CoO₂₄P₆Ti₃V₂ (P1, triclinic) by r2SCAN+U => electric field gradient (EFG) Vzz at cobalt nuclei 10.1 ×10²¹ V/m², ηQ(Co) 0.32, magnitude of CQ(Co) 102 MHz, frequency of the uppermost Co NQR line 21.7 MHz
Al₂Ge₄Sr₃ (C2/m, monoclinic) by r2SCAN => unscreened intraband plasma energy 3.72 eV, minimum unscreened plasma energy over polarizations 2.09 eV, energy of the lowest plasmon mode 12.88 eV, αs (opaque sample) 51 %, VLT (10 nm film) 36 %, hyperbolic window width 0.00 eV
cubic Mg₂Si(111)/orthorhombic Sb₂Se₃(100) interface by r2SCAN+rVV10 => work of interfacial separation 0.45 J m⁻², shortest interatomic distance across the interface 2.60 Å, interfacial dipole energy -0.77 eV
DyNi₂Si₂ (I4/mmm, tetragonal) by r2SCAN => imaginary part of the interband dielectric function at 3 eV 9.8, imaginary part of the interband dielectric function at 5 eV 7.9